First-principles data

r²SCAN+U run on LiFe2P3O10 (P21/m) finished: formation energy = -2.33 eV/atom
r2SCAN meta-GGA run on CuInAl₄S₈ (R3m) finished: in-plane (ab) hole effective mass = 1.9 m0, hole effective mass along c = 3.5 m0
r²SCAN+rVV10 with HSE06 band edges run on bilayer with SiH on top of antimonene (remark: this method failed a lab check: barrier for holes) finished: valence-band edge of the bottom layer above that of the top layer = 0.700 eV
HSE06 hybrid DFT run on Sb₃AsSe₆ (10-1) (P2₁/m), terminated by Se over Sb, Se and Sb, from the bulk band edges finished: surface ionization potential = 5.24 eV